We ran DFT (LDA) on cadmium cyanamide (#119) and found that its unit-cell volume is 125.7 Å³ and its number of atoms in the cell is 8.
We ran DFT-PBEsol on zinc silicate-III and found that its cell volume V is 346.9 Å³ and its number of formula units Z is 4.
When Al2GaP3 (#44) is calculated with PET-OMat-S+D3(BJ) (machine-learned potential), the unit cell volume (Z = 2) is 242.8 Å³ and the volume per atom is 20.23 Å³.
We ran DFT-HSE06 on SrMoWS6 (C2) and found that its unit-cell volume (Z = 2) is 425.0 Å³.
When titanium dioxide(B) (#12) is calculated with SevenNet-0 (machine-learned potential), the unit cell volume (Z = 8) is 293.3 Å³.
We ran DFT (LDA) on TlCs2Cl3 (#71) and found that its unit cell volume is 423.4 Å³ and its number of atoms in the cell is 12.
We ran DFT-r2SCAN on Ba2AuAl7 (P-4m2) and found that its unit cell volume (10 atoms) is 233.2 Å³.
We ran DFT-r2SCAN on WAlLa2N5 (#9) and found that its unit-cell volume is 544.3 Å³ and its number of formula units Z is 4.
When zinc telluride (#180) is calculated with DFT-PBE, the unit cell volume is 159.8 Å³, the number of formula units Z is 3 and the volume per atom is 26.63 Å³.
We ran SevenNet-0 (machine-learned potential) on AlGaIn2N4 (#39) and found that its conventional cell volume is 430.7 Å³ and its number of formula units Z is 4.
When AlGa2As3 (#156) is calculated with GFN1-xTB (tight binding), the volume of the conventional unit cell (Z = 2) is 278.5 Å³.
We ran DFT-HSE06 on Sn2HgMgP4 (#82) and found that its unit-cell volume (16 atoms) is 401.6 Å³ and its volume per atom is 25.10 Å³.